Calculated properties

Q: What does r2SCAN+rVV10 give for O6 Se2 Sn1 [P21/c]?
A: The cell volume (Z = 2) is 262.6 Å³.

Q: What does HSE06 give for Na2OsNbO6 [P21/c]?
A: The cell volume (20 atoms) is 227.2 Å³.

Q: What does PBE give for TiTaAl4 [Amm2]?
A: The cell volume V (Z = 2) is 192.6 Å³.

Q: What does SCAN+rVV10 give for BaCa2PSb [P4mm]?
A: The unit cell volume is 188.6 Å³ and the number of atoms in the cell is 5.

Task: estimate the HISS result for Ag2 Ca1 La1 [Immm].
Answer: cell volume V (8 atoms) 218.6 Å³

Q: What does MS2 give for Al1 Li2 Se4 Tl1 [I-4]?
A: The unit cell volume (16 atoms) is 399.6 Å³.

Task: estimate the r2SCAN+rVV10 result for Ge1 Ni3 Te2 [P63/mmc].
Answer: unit cell volume (12 atoms) 217.3 Å³

Q: What does PBE give for Ga1 Hg1 Sb2 Zn1 [P2/m]?
A: The volume of the conventional unit cell (5 atoms) is 133.5 Å³.